DFT results

[PET-OMat-S (machine-learned potential)] Ga4ZnMgO8 (F-43m, no. 216): mean lattice thermal conductivity at 300 K = 16.61 W/(m K), mean lattice thermal conductivity at 300 K with a single isotope of each element = 16.83 W/(m K) [observed: Zn0.5Mg0.5Ga2O4 (alloy, spinel, Fd-3m): thermal conductivity 10.34 W/(m K) (single crystal, 298 K)]
[PET-OMat-S+D3(BJ) (machine-learned potential)] ordered Al0.5Ga0.5P (P-4m2, no. 115), periodic 3/3 multilayer: mean lattice thermal conductivity at 300 K = 41.47 W/(m K), lattice thermal conductivity across the c axis at 300 K = 47.31 W/(m K), lattice thermal conductivity along the c axis at 300 K = 29.79 W/(m K), mean lattice thermal conductivity at 300 K with a single isotope of each element = 42.82 W/(m K)
[PET-OMAD-S (machine-learned potential)] PtTiSi (F-43m, no. 216), pressurized to 8 GPa: mean lattice thermal conductivity at 300 K = 37.76 W/(m K), mean lattice thermal conductivity at 300 K with a single isotope of each element = 39.75 W/(m K)
[DFT (r2SCAN)] GeHfO3 (R3m): mean lattice thermal conductivity at 300 K = 9.760 W/(m K), lattice thermal conductivity across the c axis at 300 K = 10.94 W/(m K), lattice thermal conductivity along the c axis at 300 K = 7.406 W/(m K), mean lattice thermal conductivity at 300 K with a single isotope of each element = 9.865 W/(m K)
[PET-MAD-S 1.6 (machine-learned potential)] RbSe (P-6m2, no. 187): mean lattice thermal conductivity at 300 K = 0.744 W/(m K), lattice thermal conductivity across the c axis at 300 K = 0.833 W/(m K), lattice thermal conductivity along the c axis at 300 K = 0.566 W/(m K), mean lattice thermal conductivity at 300 K with a single isotope of each element = 0.750 W/(m K)
[PET-OMat-S (machine-learned potential)] KLaSe2 (R-3m): mean lattice thermal conductivity at 300 K = 3.229 W/(m K), lattice thermal conductivity across the c axis at 300 K = 4.191 W/(m K), lattice thermal conductivity along the c axis at 300 K = 1.305 W/(m K), mean lattice thermal conductivity at 300 K with a single isotope of each element = 3.282 W/(m K)
[PET-MAD-S 1.6 (machine-learned potential)] wurtzite AlSb (P63mc), -0.75% biaxial strain in the (0001) plane: mean lattice thermal conductivity at 300 K = 45.18 W/(m K), lattice thermal conductivity across the c axis at 300 K = 44.35 W/(m K), lattice thermal conductivity along the c axis at 300 K = 46.83 W/(m K), mean lattice thermal conductivity at 300 K with a single isotope of each element = 46.59 W/(m K) [observed: unstrained AlSb (F-43m): thermal conductivity 0.57 W/(cm K) (300 K, lattice part); unstrained AlSb (sphalerite, F-43m): thermal conductivity 60 W/(m K) (300 K); unstrained AlSb (zincblende, F-43m): thermal conductivity 57 W/(m K) (298 K)]
[PET-OMat-S (machine-learned potential)] ordered Ga0.2Al0.8N (Immm, no. 71), uniaxial [010] strain of +3%: mean lattice thermal conductivity at 300 K = 16.82 W/(m K), mean lattice thermal conductivity at 300 K with a single isotope of each element = 16.89 W/(m K)
[PET-MAD-S 1.6 (machine-learned potential)] stannite Cu2ZnGeSe4 (I-42m): mean lattice thermal conductivity at 300 K = 6.160 W/(m K), lattice thermal conductivity across the c axis at 300 K = 6.249 W/(m K), lattice thermal conductivity along the c axis at 300 K = 5.983 W/(m K), mean lattice thermal conductivity at 300 K with a single isotope of each element = 6.244 W/(m K) [observed: Cu2ZnGeSe4 (phase not stated): thermal conductivity 3.21 W/(m K) (300 K)]
[DFT (PBEsol)] HfO2 (P42/nmc), at 2.5 GPa: mean lattice thermal conductivity at 300 K = 5.513 W/(m K), lattice thermal conductivity across the c axis at 300 K = 5.984 W/(m K), lattice thermal conductivity along the c axis at 300 K = 4.573 W/(m K), mean lattice thermal conductivity at 300 K with a single isotope of each element = 5.519 W/(m K) [observed: HfO2 (phase not stated) at ambient pressure: thermal conductivity 1.14 W/(m K) (298 to 698 K), thermal conductivity 1.67 W/(m K) (311 K)]
[DFT (r2SCAN)] AlGaN2 (P3m1), 3 + 3 superlattice: mean lattice thermal conductivity at 300 K = 134.9 W/(m K), lattice thermal conductivity across the c axis at 300 K = 167.7 W/(m K), lattice thermal conductivity along the c axis at 300 K = 69.40 W/(m K), mean lattice thermal conductivity at 300 K with a single isotope of each element = 146.5 W/(m K)
[PET-OMat-S (machine-learned potential)] fluorite calcium fluoride: mean lattice thermal conductivity at 300 K = 7.207 W/(m K), mean lattice thermal conductivity at 300 K with a single isotope of each element = 7.233 W/(m K) [observed: thermal conductivity 9.7 W/(m K) (fluorite, 300 K)]